Calculated properties

## CaMo$_5$O$_8$ [#14]
DFT (r2SCAN) results
volume per atom: 11.5 Å^3/atom

## Ag$_2$BiSb [#51], 1 + 1 superlattice
PET-OMAD-S (machine-learned potential) results
remark: doubtful: it relaxed to a cell whose proportions differ from the given one's by over 8%
volume per atom: 22.8 Å^3/atom

## KPbSb [#186]
DFT (PBEsol) results
volume per atom: 37.3 Å^3/atom

## K4Pr2TeSe2S4 [P2]
DFT (r2SCAN) results
volume per atom: 29.9 Å^3/atom